| Formula | Space group | Case | Functional | Remark | Result |
|---|---|---|---|---|---|
| CaGa2P2 | No. 194 | - | r²SCAN shifted to the HSE06 gap | - | refractive index at 589 nm (E ⊥ c) 3.58; real part of the refractive index for E ∥ c at 589 nm 3.95 |
| WMoSn | I4/mmm | -0.5% biaxial strain in the (001) plane | vdW-DF3-opt2 | - | average DOS within approximately ±0.2 eV of the Fermi level 0.344 states/eV per atom |
| Hf3VFe4 | No. 123 | - | r2SCAN | doubtful | magnetic moment per atom 0.3 Bohr magnetons per atom |
| ScNiIrGa | No. 119 | - | r2SCAN | metallic, and in good metals electrons carry most of the heat | Pugh's ratio B/G 2.67; longitudinal acoustic velocity 4.98 km/s; shear wave velocity 2.49 km/s; average acoustic velocity 2.79 km/s; TD 342 K; amorphous limit of the lattice thermal conductivity 0.94 W/mK |
| stetindite (CeSiO4) | - | (100) surface plane, on: anion | r2SCAN | - | CH3 adsorption energy at an anion site 0.06 eV |
| Li3Tl3VCl8 | No. 166 | - | r²SCAN+U+rVV10 | - | effective mass of electrons 0.44 mₑ |
| CrPSe3S | No. 12 | - | r²SCAN+rVV10 | - | hole effective mass along b 0.50 mₑ; effective hole mass mh along the reciprocal axis a* 1.3 mₑ; hole effective mass along the c axis 25 mₑ |
| MgGeN2 | Cm | interstitial H, in the growth that favours it most | r²SCAN with HSE06 band edges | - | formation energy in the +1 charge state with the Fermi level at the valence band maximum -0.43 eV; formation energy in the -1 charge state with the Fermi level at the valence band maximum 4.36 eV |
| Ca3Ag2Al | No. 65 | - | PET-MAD-S 1.6 (machine-learned potential) | - | minimum optical phonon frequency ω_min at the Γ point (imaginary modes negative) 34.92 cm⁻¹ |
| Sr2HfPt4Ga3 | No. 115 | - | r2SCAN | - | unscreened plasma energy of the conduction electrons 3.13 eV; minimum Drude plasma frequency over polarization directions 1.49 eV; lowest plasmon frequency 13.23 eV; −Re(ε)/Im(ε) at a wavelength of 633 nm 0.53; solar absorptivity of the opaque material 42 %; VLT (10 nm film) 38 % |
| NaCl·H2O | No. 51 | - | r²SCAN+rVV10 | - | mean atomic volume 14 Å³/atom |
| Ga2MoO4(SeO3)2 | No. 62 | - | r2SCAN | - | Pugh's ratio B/G 1.54; longitudinal acoustic velocity 4.28 km/s; shear wave velocity 2.53 km/s; average acoustic velocity 2.80 km/s; TD 352 K; amorphous limit of the lattice thermal conductivity 0.92 W/mK |
| KV4S8 | No. 187 | - | r2SCAN | the magnetic order is undecided | magnetic moment per atom 0.0 Bohr magnetons per atom |
| CaTi2F10 | C2 | - | r2SCAN | has imaginary modes; without LO-TO splitting | highest-frequency Γ mode without LO–TO splitting 721 cm⁻¹ |
| tin monoxide (001) (P4/nmm)/lutetium oxide (100) (Ia-3) interface | - | - | r²SCAN+rVV10 | - | work of separation (WoS) 0.763 J/m^2; shortest film–substrate distance 2.09 Å; interface dipole Δ 0.795 eV |
| aragonite-type EuCO3 | - | - | r2SCAN | - | O rms displacement from equilibrium along a, ⟨u_a²⟩^(1/2), at 298 K 0.124 Å; rms displacement of O along the b axis at 298 K 0.097 Å; rms displacement of O along c at 298 K 0.102 Å |
| TiRuOsGe | No. 216 | - | r2SCAN | - | energy above hull (E_hull) 0.0 meV atom⁻¹; crystal binding energy relative to isolated atoms 6.35 eV atom⁻¹; density 12.27 g/cm3; E_form (SOC) -0.585 eV atom⁻¹ |
| SrCaZnAs2 | No. 36 | +1.6% biaxial strain in the (100) plane | PBEsol | without LO-TO splitting | highest-frequency Γ mode without LO–TO splitting 248 cm⁻¹ |
| Nb5Pt | No. 65 | - | r2SCAN | - | absorption cross section per unit volume of a small sphere in water from 400 to 700 nm 11 μm²/μm³; absorption cross section per unit volume of a small sphere in water from 700 to 1350 nm 2.8 μm²/μm³ |
| Ag2InBS4 | No. 82 | - | r2SCAN | - | stiffness coefficient c11 96.4 GPa; stiffness coefficient c12 63.1 GPa; stiffness coefficient c13 64.1 GPa; stiffness coefficient c33 88.6 GPa; stiffness coefficient c44 16.7 GPa; stiffness coefficient c66 27.5 GPa |
| RbBiCoCl6 | No. 5 | - | HSE06 | - | maximum absolute local magnetic moment on Co (atomic-sphere integration) 2.70 μB |
| InScPt2Ga2 | No. 164 | - | RPA@r²SCAN | - | E_form -0.8 eV atom⁻¹ |
| F-43m ScPtSb(100) on I4/mmm Sr3Ti2O7(001) | - | - | r²SCAN+rVV10 with HSE06 band edges | - | valence band discontinuity ΔEv (positive if higher in ScPtSb) 2.27 eV; conduction band discontinuity ΔEc (positive if higher in ScPtSb) -0.41 eV |
| YZnAsO | No. 166 | - | r2SCAN | - | magnitude of e²qQ/h at the O site 1.40 MHz; highest-frequency O NQR line 0.419 MHz |